CrPd5As (P4/mmm), (101) surface, ending in half a plane of Pd over Pd and Pd by r2SCAN => shift of the outer Pd atoms toward the vacuum, relative to the slab midplane -0.21 Å